Simulation summary

gallium iodide Ga₃I (space group I4̄2d) by r²SCAN+rVV10 → cell volume (16 atoms) 470.4 Å³
cesium aluminum fluoride Cs₂AlF₅ (space group P4/mmm) by r2SCAN → cell volume (8 atoms) 166.1 Å³
NaBi₂ intermetallic (space group Immm) by PBEsol → cell volume (6 atoms) 181.0 Å³
SrMg2In3Pd2 (space group Cm) by HSE06 → cell volume (16 atoms) 369.0 Å³
spinel Mg₂GeO₄ by r²SCAN+D3(BJ)-ATM → cell volume 557.1 Å³, number of formula units Z 8
BaSr (space group Pm-3m) by r²SCAN+D4 → cell volume 120.4 Å³, number of formula units Z 1, volume per atom 60.20 Å³
MgS (space group F-43m) by r²SCAN0 → cell volume 180.2 Å³, number of atoms in the cell 8, volume per atom 22.52 Å³
PtCu₆ intermetallic (space group R3̄) by r2SCAN → cell volume (hexagonal axes) 253.3 Å³, number of atoms in the cell 21